| compound | space group | system | theory | result |
|---|---|---|---|---|
| SrZnO$_2$ (strontium zinc oxide) | Pna2$_1$ | electrons in the conduction band | r2SCAN + spin-orbit coupling | peak τ-scaled power factor σS²/τ at 300 K 2.5 ×10¹⁰ W/(m K² s); peak τ-scaled power factor σS²/τ at 600 K 6.9 ×10¹⁰ W/(m K² s); peak τ-scaled power factor σS²/τ at 900 K 12 ×10¹⁰ W/(m K² s) |
| Mg$_3$FeO$_4$ (magnesium iron oxide) | P$\bar{1}$ | - | hybrid DFT (HSE06) | calculated E$_g$ 3.33 eV |